With DD-r²SCANH with spin-orbit coupling, we obtain for TlZnMoO4(OH) [C2/m, no. 12] a theoretical band gap Eg of 4.95 eV. Calculations on C15 LaOs2 (no spin) with GGA-PBE yield a theoretical band gap Eg of 0.00 eV. Measurements on LaOs2 (C15, Fd-3m) find a band gap of 0 eV (a metal, no gap). Calculations on GeReO4 [C2/m, no. 12] with r²SCAN yield a theoretical band gap Eg of 1.18 eV. Calculations on BaGa2GeS6 [P1, no. 1] with an optimally tuned hybrid with spin-orbit coupling yield a theoretical band gap Eg of 4.41 eV. In the lab, BaGa2GeS6 (trigonal, R3) shows a band gap of 3.23 eV. With HSE06@PBE, we obtain for NaZnAs [P4/nmm, no. 129] a theoretical band gap Eg of 1.28 eV. With GGA-PBE, we obtain for ordered Zr0.5Ti0.5N [R3m, no. 160] a theoretical band gap Eg of 0.00 eV. With r²SCAN+U, we obtain for RbNiO2 [C2/m] a theoretical band gap Eg of 0.91 eV. With r²SCAN, we obtain for Ba2CaMgPb2 [P-4m2] a theoretical band gap Eg of 0.00 eV. Calculations on chalcopyrite BeSiN2 [I-42d, no. 122] with HSE yield a theoretical band gap Eg of 4.87 eV. With HSE, we obtain for Na3LuF6 [R3, no. 146] a theoretical band gap Eg of 8.69 eV. Calculations on Cs2AgSbBr6 double perovskite [Fm-3m, no. 225] with GGA-PBE yield a theoretical band gap Eg of 0.81 eV. As measured, Cs2AgSbBr6 (Fm-3m) has a band gap of 1.64 eV (double perovskite, indirect). Calculations on Ta2Si [I4/mcm, no. 140] with LAK yield a theoretical band gap Eg of 0.00 eV. Experimentally, it has a band gap of 0 eV (metallic, no gap).